DFT results

crystal, space group, method, remark, Pugh ratio (K/G), longitudinal elastic wave velocity (v_l) [km s⁻¹], transverse speed of sound [km s⁻¹], Debye sound velocity v_D [km s⁻¹], Θ_D [K], minimum lattice thermal conductivity κ_min [W/mK]
MgAg8Al2, No. 12, r2SCAN, "metallic, and in good metals electrons carry most of the heat", 3.30, 4.10, 1.90, 2.14, 249, 0.67
Ti4CN2, Cmcm, r2SCAN, "metallic, and in good metals electrons carry most of the heat", 1.62, 9.38, 5.46, 6.05, 821, 2.3